Computed values

crystal, space group, method, calculated gap of one spin [eV]
CuMn2F9, P-3m1, HSE06, 5.45